According to DFT (r2SCAN), PaRuB4 (Cmmm) has a states at the Fermi level per eV per atom of its element (Pa 6d) of 0.28, a states at the Fermi level per eV per atom of its element (Pa 5f) of 1.08, a states at the Fermi level per eV per atom of its element (Ru 4d) of 0.56 and a states at the Fermi level per eV per atom of its element (B 2p) of 0.11. According to DFT (r2SCAN), La2Cu3AuSn4 (P-4m2) has a width of hyperbolic range of 0.00 eV and a mean interband ε2 from 800 to 2500 nm of 27. At the r2SCAN-L level, TiAg (Pm-3m) shows a net moment of 0.5 μB/atom. At the DFT (r2SCAN) level, a-ZrO2 with a TiSi3 metal gate (remark: a learned potential made the glass) shows a work function of the parted electrode of 4.22 eV and a unrelaxed work of separation of 1.89 J/m². At the DFT (r2SCAN) level, Pd2Au2Ag3 (C2/m) shows a volume of 17 Å³/atom. At the DFT-PBEsol level, Ir2Ni (P-3m1) (+1% uniaxial strain along [11-20]) shows a lowest optical phonon at the zone centre (negative if imaginary) of 98.00 cm⁻¹. At the hybrid DFT (HSE06) level, Ag in an interstitial position in glassy O66.67Ge33.33 (remark: this method missed its lab check; a learned potential made the glass) shows a standard deviation over sites of the vertical level above valence band (charge +2 to +1) of 0.45 eV, a standard deviation over sites of the vertical level above valence band (charge 0 to +1) of 1.03 eV and a standard deviation over sites of the vertical level above valence band (charge -1 to 0) of 0.58 eV. According to DFT (r2SCAN), Mo2In2C (P63/mmc) ((0001)-plane biaxial strain: +2%) has a volume of 17 Å³/atom. At the r2SCAN with HSE06 band edges level, Zn vacancy in ZnPtF6 (R-3) (remark: further charges may be stable) shows a unpaired electrons (charge 0) of 2, a unpaired electrons (charge -1) of 1 and a unpaired electrons (charge -2) of 0.00. At the r2SCAN+U level, MnTiWO6 (P-31c) shows a gap slope with pressure of -51.7 meV/GPa, a calculated gap slope with log volume of 6.28 eV, a calculated least direct gap slope with log volume of 6.28 eV, a log moment slope with log volume of 0.13 and a hydrostatic bulk modulus of 121 GPa. At the HSE06 with spin-orbit coupling level, wulfenite (PbMoO4) (geometry optimized with r2SCAN) shows a calculated band gap of 3.6 eV. According to hybrid DFT (HSE06), Ba3Ti2O7 (Fmm2) (external pressure of 2.5 GPa) has a calculated band gap of 3.6 eV.